| Crystal | Space group | System | Functional | Remark | Result |
|---|---|---|---|---|---|
| LaRuGa | Pnma | - | DFT-r2SCAN | - | imaginary dielectric function ε2 (interband only) at 0.5 eV 48; imaginary dielectric function ε2 (interband only) at 0.75 eV 38; imaginary dielectric function ε2 (interband only) at 1 eV 30; imaginary dielectric function ε2 (interband only) at 1.25 eV 25; imaginary dielectric function ε2 (interband only) at 1.5 eV 22; imaginary dielectric function ε2 (interband only) at 2 eV 20 |
| TaWGe | P6̄2m | - | DFT-r2SCAN | - | Ta 5d electron count per atom (filled states) 4.0; Ta 5d-band center vs. EF (occupied states) -2.84 eV; W 5d electron count per atom (filled states) 5.2; W 5d-band center vs. EF (occupied states) -2.49 eV; Ge 4s electron count per atom (filled states) 1.2; Ge 4s-band center vs. EF (occupied states) -10.22 eV |
| P63/mmc Zn(0001) on R-3c InF3(0001) | - | - | r2SCAN+rVV10 | this method failed a lab check: work of separation | work of separation 0.565 J m-2 |
| Na₂TlSbCl₆ | R3 | - | r2SCAN+rVV10 | - | energy above hull (E_hull) 40 meV atom⁻¹; cohesive energy Ec 3.04 eV per atom; crystal density 3.49 g/cm³; formation energy E_f calculated with spin–orbit coupling (SOC) -1.489 eV per atom |
| Pb₂AlNbO₆ | Pmm2 | - | OFR2 | doubtful: it includes the strain energy of another functional's geometry | ΔHf -2.2 eV per atom |
| TiNiPd₃ | C2/m | - | DFT-r2SCAN | - | CIELAB lightness L* 83; CIELAB a* -1; b* -2; chroma C* 3 |
| Tl₂MnSnS₄ | I4̄2m | - | DFT-HSE06 | - | mean atomic volume 26 Å³ per atom |
| Mg₂AgGe | P4/mmm | - | DFT-r2SCAN | - | plasma energy ħω_p 8.11 eV; RMS Fermi velocity 12.9 ×10⁵ m/s; ρλ 10.2 ×10⁻¹⁶ Ω m²; lowest plasma frequency ωp 6.82 eV; maximum Drude plasma frequency 8.69 eV; electrical resistivity times electron mean free path (ρ·λ) for transport along the best axis 9.09 ×10⁻¹⁶ Ω m² |
| MgHf₂O₅ | Cmcm | - | DFT-r2SCAN | - | temperature derivative of the valence band maximum energy at 300 K without thermal expansion 0.41 meV/K; zero-point shift ΔE_VBM without lattice expansion 293 meV; valence band edge shift at 300 K (fixed lattice) 360 meV |
| WIrCu | I4mm | - | vdW-DF-cx | - | mean atomic volume 14 Å³ per atom |
| rubidium hexachloroplatinate(IV) (Rb₂PtCl₆) | Fm3̄m | - | r2SCAN+rVV10 | - | mean Bader charge on rubidium atoms 0.87 e; mean Bader charge on platinum atoms 1.07 e; mean Bader charge on chlorine atoms -0.47 e |
| Hf₃Au₃Zn₃Al₂Ga | P1̄ | - | PET-OMat-S (machine-learned potential) | without LO-TO splitting | highest Γ-point phonon frequency 286 cm-1 |
| La₃AuSiSe₇ | P6₃ | - | r2SCAN+rVV10 and r2SCAN | - | band center of the strongest IR absorption 153 cm-1; highest infrared intensity among the vibrational modes 868 km/mol; sum of IR intensities 3314 km/mol; frequency of the highest polar LO mode 445 cm-1 |
| SbOF₃(010) slab | P1̄ | terminated by 2 F, with Sb beneath, from the bulk band edges | r2SCAN+rVV10 | - | conduction band minimum below the vacuum level 6.3 eV |
| silver(I) thiocyanate (AgSCN) | C2/c | electrons | r2SCAN with spin–orbit coupling | - | Seebeck coefficient α for a doping density of 1e+18/cm³ at 900 K -732 μV/K; Seebeck coefficient α for a doping density of 1e+19/cm³ at 900 K -534 μV/K; Seebeck coefficient α for a doping density of 1e+20/cm³ at 900 K -338 μV/K; Seebeck coefficient α for a doping density of 1e+21/cm³ at 900 K -163 μV/K |
| BaSr₂(BO₃)₂ | C2/m | - | DFT-r2SCAN | - | Bader volume averaged over Ba sites 24.3 Å3; Bader volume averaged over Sr sites 17.4 Å3; Bader volume averaged over B sites 1.7 Å3; Bader volume averaged over O sites 16.2 Å3 |
| Al₅Si | P6̄2m | - | DFT-r2SCAN | - | mean atomic volume 16 Å³ per atom |
| cubic ScAs(100) grown on rock-salt CdO(100) | - | - | r2SCAN+rVV10 | - | d_min (film–substrate) 2.07 Å; interface dipole 0.780 eV |
| corundum-type Mg₄Ta₂O₉(0001) slab | - | Mg-terminated, with 3 O beneath, from the bulk band edges | DFT-HSE06 | - | conduction band minimum below the vacuum level 0.5 eV |
| Ba₃Sn₂Sb₂ | C2/m | - | r2SCAN+rVV10 | - | mean atomic volume 38 Å³ per atom |
| KNbI6 | F-43m | - | r2SCAN+rVV10 | - | energy above hull (E_hull) 71 meV atom⁻¹; cohesive energy Ec 2.80 eV per atom; crystal density 4.17 g/cm³; formation energy E_f calculated with spin–orbit coupling (SOC) -0.738 eV per atom |
| TaNb₂Se₆ | C2/m | - | r2SCAN+rVV10 | - | mean Bader charge on tantalum atoms 1.83 e; mean Bader charge on niobium atoms 1.52 e; mean Bader charge on selenium atoms -0.81 e |
| Mn₂Au₃Al(110) slab | P4mm | 9.5 Å thick | optB88-vdW | - | computed electronic band gap 0.0 eV |
| CeBiNSe₂ | P4/nmm | - | r2SCAN shifted to the HSE06 gap with spin–orbit coupling | - | computed absorption edge offset above Eg 0.00 eV; direct optical absorption onset E_onset at 10 μm⁻¹ 1.07 eV; 589 nm absorption coefficient due to k-conserving transitions 63 per μm; ideal solar cell efficiency η (thickness L = 0.5 μm, direct absorption) 11.4 % |
| Na2SnO3 | C2/c | at 300 K | DFT-r2SCAN | - | cubic-to-harmonic force ratio in percent at classical thermal displacements 17; four-phonon percentage of the total scattering rate of heat-carrying phonons 11; percentage contribution of tunneling to thermal conductivity 8 |
| HfTiBr₆ | P3̄1m | - | r2SCAN+D3(BJ) | doubtful: the cell's symmetry or starting geometry may have kept it from a lower structure | minimum first-shell coordination distance d_min of Ti 2.603 Å; distance from titanium to the furthest atom in its first coordination sphere 2.603 Å |
| YPdAs | P63mc | - | DFT-r2SCAN | - | As 4p electron count per atom (filled states) 3.9; As 4p-band center vs. EF (occupied states) -4.15 eV |
| ScTiW₂C₃ | Cm | - | DFT-r2SCAN | - | unscreened intraband plasma energy 4.14 eV; smallest principal Drude plasma energy ħω_p 3.14 eV; lowest plasmon energy 22.81 eV; solar absorptivity of the opaque material 47 %; visible light transmittance of a 10 nm film 24 %; bandwidth of hyperbolic dispersion 0.00 eV |
| Cs₃B₆H₁₂S₄Br | P6₃mc | - | DFT-r2SCAN | without LO-TO splitting | highest Γ-point phonon frequency 2530 cm-1 |
| YHf5 | P-62m | - | DFT-r2SCAN | - | avg. Im ε_inter for λ from 800 to 2500 nm 35 |
| NaScGeS₄ | Pnma | - | DFT-HSE06 | - | computed minimum vertical gap between the valence and conduction bands 2.73 eV |
| scandium dioxide (ScO₂) | C2/m | C substitutional on O, Wyck. 4i, x/a = 0.4, y/b = 0, z/c = 0.55 | DFT-HSE06 | - | (+1/+2) thermodynamic transition level above the valence band edge 0.98 eV; (+1/+2) thermodynamic transition level below the conduction band edge 4.34 eV |